Calculated properties

formula & space group & system & method & remark & result \\
\hline
Ca3Ga2P4 & C2/c & Li on Ca's site, site 8f at 0.12 0.37 0.98, in the growth that favours it most & r2SCAN with HSE06 band edges & - & formation energy at the VBM for charge state 0 1.05 eV; formation energy at the VBM for charge state -1 1.07 eV \\
Ag2 S1 Sn1 Te2 & Cmc2$_1$ & Ag-on-Sn antisite defect, under the most favorable growth conditions for the defect & r2SCAN+rVV10 with HSE06 band edges & further charges may be stable & formation energy at the VBM for charge state 0 1.54 eV; formation energy at the VBM for charge state -1 1.57 eV; formation energy at the VBM for charge state -2 1.94 eV; formation energy at the VBM for charge state -3 3.04 eV \\